Calculated properties

[r2SCAN+rVV10] Ag(110) [Fm-3m] on top of Pr2O3(110) [Ia-3] (remark: this method failed a lab check: work of separation): work of separation = 1.14 J/m²
[r2SCAN+rVV10] ScNi2(100) [Fd-3m] on top of RbBr(100) [Fm-3m] (remark: this method failed a lab check: work of separation): work of separation = 0.89 J/m²
[r2SCAN+rVV10] La(0001) [P6_3/mmc] on top of Nb3Pt(111) [Pm-3n]: work of separation = 3.28 J/m², shortest distance across = 2.88 Å, contact potential = -0.53 eV
[r2SCAN+rVV10] P6/mmm NbAu2(11-20) on Fm-3m Co2MnGe(110): work of separation = 3.83 J/m², shortest distance across = 2.64 Å, contact potential = 0.394 eV
[r2SCAN+rVV10] Ca(100) [Fm-3m] on top of MnPt(001) [P4/mmm]: work of separation = 3.11 J/m², shortest distance across = 2.90 Å, contact potential = -2.32 eV
[r2SCAN+rVV10] Si2N2O(110) [Cmc2_1] on top of RbErS2(10-14) [R-3m]: work of separation = 1.06 J/m², shortest distance across = 2.18 Å, interface dipole = 1.74 eV
[r2SCAN+rVV10] Ni3Sn4(100) [C2/m] on top of BeO(10-10) [P6_3mc] (remark: this method failed a lab check: work of separation): work of separation = 0.66 J/m²
[r2SCAN+rVV10] ZnSiN2(100) [Pna2_1] on top of Cu2O(111) [Pn-3m]: work of separation = 2.33 J/m², shortest distance across = 1.69 Å, interface dipole = 0.298 eV
[r2SCAN+rVV10] BeS(110) [F-43m] on top of GaN(10-10) [P6_3mc]: work of separation = 0.826 J/m², shortest distance across = 1.59 Å, interface dipole = 0.829 eV
[r2SCAN+rVV10] ZnSe(100) [F-43m] on top of BiOCl(001) [P4/nmm]: work of separation = 0.446 J/m², shortest distance across = 2.82 Å, interface dipole = 0.276 eV
[r2SCAN+rVV10] Sn(100) in contact with V-terminated VB2(0001): work of separation = 3.59 J/m², work of adhesion (at most twice the metal's surface energy) = 1.19 J/m², contact angle = 0 degrees, spacing = 2.18 Å
[r2SCAN+rVV10] NaMgF3(001) [Pnma] on top of LuNiSb(110) [F-43m]: work of separation = 0.94 J/m², shortest distance across = 2.15 Å, interface dipole = -0.98 eV
[r2SCAN+rVV10] Fm-3m Pt(111) on P63/mmc LaSeF(0001) (remark: this method failed a lab check: work of separation): work of separation = 1.76 J/m²
[r2SCAN+rVV10] P63mc CdSe(0001)A on R-3m TlSbTe2(0001): work of separation = 0.43 J/m², shortest distance across = 3.02 Å, interface dipole = 0.80 eV
[r2SCAN+rVV10] Rb2PbCl6(110) [Fm-3m] on top of GaSb(110) [F-43m]: work of separation = 0.82 J/m², shortest distance across = 2.25 Å, interface dipole = 1.17 eV
[r2SCAN+rVV10] PdSeS homobilayer (remark: this method failed a lab check: work of separation): work of separation = 0.407 J/m²
[r2SCAN+rVV10] WN(0001) [P-6m2] on top of Tm2O2S(0001) [P-3m1] (remark: this method failed a lab check: work of separation): work of separation = 1.84 J/m²
[r2SCAN+rVV10] Ti(0001) on ZnTiO3(10−14) (ilmenite structure) (remark: this method failed its lab check): work of separation = 3.55 J/m², work of adhesion (at most twice the metal's surface energy) = 3.55 J/m², contact angle = 62 degrees
[r2SCAN+rVV10] MoTe2(001) [P2_1/m] on top of WC(10-10) [P-6m2]: work of separation = 0.469 J/m², shortest distance across = 3.24 Å, contact potential = -0.956 eV
[r2SCAN+rVV10] SiGe(110) [F-43m] on top of CaF2(110) [Fm-3m]: work of separation = 0.82 J/m², shortest distance across = 1.79 Å, interface dipole = 3.73 eV
[r2SCAN+rVV10] HgCdTe2(112) [P-4m2] [zincblende (110)] on top of CdZnTe2(112) [P-4m2] [zincblende (110)], coincidence cell 4: work of separation = 0.71 J/m², shortest distance across = 2.64 Å, interface dipole = -0.10 eV
[r2SCAN+rVV10] BaNbO3(100) [Pm-3m] on top of CuS2(100) [Pa-3]: work of separation = 1.74 J/m², shortest distance across = 3.09 Å, contact potential = -3.00 eV
[r2SCAN+rVV10] Ti2Se(100) [Pnnm] on top of MnF2(100) [P4_2/mnm] (remark: this method failed a lab check: work of separation): work of separation = 1.49 J/m²
[r2SCAN+rVV10] C2/c SrGeO3(11-1) on P4/ncc Sr3SiO5(100): work of separation = 1.18 J/m², shortest distance across = 2.38 Å, interface dipole = 2.20 eV